La2Nb2As2O3 in I4/mmm, tetragonal by DFT (r2SCAN) => cell volume V 328.7 Å³, number of formula units Z 2
Ni3ZnSi2 in P6/mmm, hexagonal by DFT (r2SCAN) => cell volume V (Z = 1) 77.16 Å³, volume per atom 12.86 Å³
Ba8ZnCd3 in C2/m by HISS => cell volume V 1141 Å³, number of formula units Z 2
NaTlS2 in R-3m by DFT (r2SCAN) => cell volume V (hexagonal axes) 266.8 Å³, number of atoms in the cell 12
NaLiZnSnSe4 in Pc by DFT (r2SCAN) => cell volume V 432.7 Å³, number of formula units Z 2
NbSbS2 in P63/mmc, hexagonal by vdW-DF-cx => cell volume V (Z = 2) 163.8 Å³, volume per atom 20.48 Å³
PtPoO4 in Cmmm, orthorhombic by r²SCAN+rVV10 => cell volume V (12 atoms) 156.4 Å³
Ti2NbP in Cmcm by DFT (r2SCAN) => cell volume V (Z = 4) 249.0 Å³, volume per atom 15.56 Å³
Ti2SnS4Te2 in Cm by HSE06+D3(BJ) => cell volume V 404.6 Å³, number of formula units Z 2, volume per atom 22.48 Å³
Li2InTe2 in P-3m1, trigonal by DFT (r2SCAN) => cell volume V (5 atoms) 131.3 Å³
La2LiZnSi2 in P-6m2, hexagonal by DFT (r2SCAN) => cell volume V (6 atoms) 136.3 Å³
Ta6MoW4Ru in Imm2, orthorhombic by BEEF-vdW => cell volume V (Z = 2) 405.4 Å³